Computed values

K2MgGeS4 (I-42m) by DFT-r2SCAN => unit-cell volume (Z = 2) 383.2 Å³
Cd4HgS2Te3 (Cm) by Stillinger-Weber (force field) => unit-cell volume 599.5 Å³, number of formula units Z 2
ZrPdGa (P6_3/mmc) by optB88-vdW => unit-cell volume (Z = 2) 103.1 Å³
Li4NaF5 (I4/mmm) by DFT-PBEsol => unit-cell volume 182.8 Å³, number of formula units Z 2, volume per atom 9.140 Å³
TlLuS2 (R-3m) by DFT-r2SCAN => unit-cell volume (hexagonal axes) 300.7 Å³, number of formula units Z 3, volume per atom 25.06 Å³
Rb2Pb2O3 (P4_2/nnm) by r²SCAN+rVV10 => unit-cell volume (28 atoms) 664.7 Å³
BiInSb2Te6 (Imm2) by SevenNet-l3i5 (machine-learned potential) => unit-cell volume 668.0 Å³, number of atoms in the cell 20
Al2B3N4P (Imm2) by PET-OMat-S+D3(BJ) (machine-learned potential) => unit-cell volume 173.5 Å³, number of atoms in the cell 20, volume per atom 8.673 Å³
Pb2GeSe3 (P-3m1) by DFT-PBEsol => unit-cell volume (6 atoms) 155.3 Å³
AlZn (P-6m2) by DFT-PBEsol => unit-cell volume (Z = 1) 30.95 Å³
TiHfCo2Si2 (P2_1/m) by PET-OMat-S (machine-learned potential) => unit-cell volume 165.2 Å³, number of formula units Z 2
InGaAsP (Pmm2) by DFT (LDA) => unit-cell volume (4 atoms) 93.92 Å³